Computed values

Compound & Space group & Theory & Formation enthalpy [eV per atom] \\
\hline
Nd$_{4}$CuTe$_{5}$O$_{15}$Cl$_{3}$ & C2, monoclinic & r²SCAN & -2.12 \\
C$_{12}$H$_{12}$Cl$_{3}$NO$_{2}$ & P$\bar{1}$, triclinic & r2SCAN+rVV10 & -0.18 \\
SnCdRb$_{2}$Te$_{4}$ & I$\bar{4}$2m, tetragonal & HSE & -0.76 \\
PrFrSe$_{4}$ & P4/nbm, tetragonal & r2SCAN+rVV10 & -1.37 \\
GaInAgMg & R3m, rhombohedral & r²SCAN & -0.09 \\
Hf$_{4}$SiAs & P4/mcc, tetragonal & r²SCAN & -0.83 \\
Ti4VO5 & C2/m & r²SCAN & -2.68 \\
CaMgBa$_{2}$Se$_{4}$ & P2/m, monoclinic & SevenNet-l3i5 (machine-learned potential) & -1.77 \\